| compound | space group | system | method | result | observed |
|---|---|---|---|---|---|
| HfNiGe | F-43m | on the lattice of HfNiSn | r2SCAN meta-GGA | maximum atom-resolved spin moment 0.000 Bohr magnetons | - |
| InBiSe3 | - | Ca substituting for In in a sheet, in-plane biaxial strain ε = -0.8%, substitution fraction 1/7 | r2SCAN meta-GGA | maximum atom-resolved spin moment 0.057 Bohr magnetons | - |
| Cr2Rb3Cl9 | P6_3/mmc | - | r2SCAN meta-GGA | maximum atom-resolved spin moment 2.648 Bohr magnetons | - |
| Mn3V3C | Fd-3m | - | DFT (PBE) | maximum atom-resolved spin moment 1.120 Bohr magnetons | - |
| NbVO4 | P-42_1m | spin-polarized, FM | PBE+U | maximum atom-resolved spin moment 1.799 Bohr magnetons | - |
| ZnCo4Fe2Si | R-3m | - | r2SCAN meta-GGA | maximum atom-resolved spin moment 2.880 Bohr magnetons | - |
| MnCs2Te2 | Ibam | under uniaxial strain of -4.5% in the [010] direction, other dimensions fixed | DFT-LDA | maximum atom-resolved spin moment 4.672 Bohr magnetons | - |
| CoCl2 | P-3m1 | in the CoBr2 lattice | r2SCAN+rVV10 | maximum atom-resolved spin moment 2.633 Bohr magnetons | unstrained CoCl2 (rhombohedral, R-3m): ordered moment = 3.1 μB (for Co, neutron diffraction) |
| Ni2GeO4 | I4_1/amd | - | DFT (PBEsol) | maximum atom-resolved spin moment 1.544 Bohr magnetons | Ni2GeO4 (spinel, Fd-3m): ordered moment = 2.2 μB (for Ni, neutron diffraction) |
| VTe2 | - | nanosheet, bilayer, 0° twist, Te atop Te | rev-vdW-DF2 | maximum atom-resolved spin moment 0.970 Bohr magnetons | - |
| CrPCl | - | nanosheet, two monolayers in the same orientation, phosphorus above chlorine | rev-vdW-DF2 | maximum atom-resolved spin moment 2.349 Bohr magnetons; adhesion energy between the two layers 0.254 J m⁻² | - |
| Ga4CoLa | Pmma | - | DFT (PBE) | maximum atom-resolved spin moment 0.000 Bohr magnetons | - |